Computed values

Task: estimate the PBEsol result for MgZrN2 (R-3m).
Answer: unit cell volume (hexagonal axes, 12 atoms) 135.8 Å³